GaGeS (R-3m), at 600 K; r2SCAN+rVV10; κph 7.0 W m-1 K-1; lattice thermal conductivity κl in the absence of isotopic disorder 7.1 W m-1 K-1; lattice contribution to the thermal conductivity with 100 nm grains 4.8 W m-1 K-1; phononic thermal diffusivity 3.8 mm²/s; volumetric heat capacity at constant volume 1.83 MJ/(m³ K); heat-capacity-weighted anharmonic phonon linewidth as a percentage of frequency 1.6
clinopyroxene MgGeO3, absolute temperature 600 K; r2SCAN; phononic part of the thermal conductivity for heat flow along the crystallographic a axis 5.3 W m-1 K-1; κL along b 4.8 W m-1 K-1; κL,c 7.9 W m-1 K-1